First-principles data

crystal	symmetry	functional	largest harvesting figure [GPa]
C₄H₈ClLiO₂	P2₁2₁2₁	r2SCAN+rVV10 and r2SCAN	0